According to r²SCAN, scandium fluoride (#191) has a C11 of 138 GPa, a C12 of 46.0 GPa, a C13 of 12.9 GPa, a C33 of 237 GPa and a C44 of 16.2 GPa.
According to r²SCAN, KGdPdO3 (C2/m) has a C46 of 3.5 GPa.